Calculated properties

Crystal  Space group  Case  Functional  Remark  Cleaving energy [J/m^2]
ZrSSe  R3m  sheet, 2-layer  PBE+D3(BJ)  -  0.44
MoSSe  P6₃mc  sheet, 2-layer  PBE+D3(BJ)  -  0.61
BN  P-6m2  sheet, 4-layer  revPBE  doubtful: it includes the strain energy of another functional's geometry  -0.24
SnCuO₂  P4mm  sheet, 3-layer  DFT (LDA)  doubtful  0.47
WSSe  P3m1  sheet, 4-layer  r2SCAN+D3(BJ)  -  0.51
RuFeCTe  Pmn2₁  sheet, 2-layer  PBE+D3(BJ)  -  0.65
ordered AlSe₀.₅S₀.₅  P-3m1  sheet, 3-layer  PBEsol+D3  -  0.29
ordered GaTe₀.₅Se₀.₅  P3m1  sheet, number of layers: 1  DFT (LDA)  -  0.16
Cd₂HgCl₆  C2/m  sheet, number of layers: 1  PET-OMat-S+D3(BJ) (machine-learned potential)  -  0.19
TlGaSeTe  P3m1  sheet, 2-layer  PET-OMat-S+D3(BJ) (machine-learned potential)  -  0.32
SnSSe  P3m1  sheet, 3-layer  PET-OMAD-S+D3(BJ) (machine-learned potential)  -  0.58
AsSbI₆  R3  sheet, 2-layer  PBE+D3(BJ)  -  0.23
FeCoSeTe  Pmm2  sheet, 3-layer  rev-vdW-DF2  doubtful  0.45
BiSbSeTe₂  R3m  sheet, number of layers: 1  PBE+D3(BJ)  -  0.45
3R-MoS2  R3m  sheet, 4 layers  MACE-MPA-0+D3(BJ) (machine-learned potential)  -  0.63
MoSTe  P-3m1  sheet, 3-layer  DFT (LDA)  -  0.23
BiSbTe₃  R3m  sheet, 2-layer  PET-OMAD-S+D3(BJ) (machine-learned potential)  -  0.77
ordered Mg₀.₅Zn₀.₅Cl₂  C2/m  sheet, number of layers: 1  PBE+D3(BJ)  -  0.20
C  Fmmm  sheet, number of layers: 1  r2SCAN+rVV10  -  0.37
ordered W₀.₅Mo₀.₅Se₂  C2/m  sheet, 2-layer  PBE+D3(BJ)  -  0.58
berndtite (SnS₂)  P-3m1  sheet, number of layers: 1  SevenNet-0+D3(BJ) (machine-learned potential)  -  0.27
ordered InSe₀.₅S₀.₅  R3m  sheet, 3-layer  BLYP+D3(BJ)  -  0.58
In4Te2SeS  Pm  sheet, 1 layer  MACE-MPA-0+D3(BJ) (machine-learned potential)  -  0.28
HfSeS  P3m1  sheet, 4-layer  PET-OMAD-S+D3(BJ) (machine-learned potential)  -  0.70
FeSe  P4/nmm  sheet, 2-layer  rev-vdW-DF2  doubtful  0.39
SnO  Pmn21  sheet, 4 layers  PBE+D3(BJ)  -  0.42
WReS₄  C2/m  sheet, 2-layer  r2SCAN+D3(BJ)  -  0.51
monoclinic InSe  -  sheet, 4-layer  PBE+D3(BJ)  -  0.53
SnSb₂Te₄  R-3m  sheet, number of layers: 1  DFT (LDA)  -  0.40
Sb4S3Te3  Cm  sheet, 1 layer  PBE+D3(BJ)  -  0.41
1T-TiSSe  -  sheet, 3-layer  DFT (LDA)  -  0.37
MgAu₂SiS₄  Pmn2₁  sheet, number of layers: 1  DFT (LDA)  doubtful: it includes the strain energy of another functional's geometry  0.41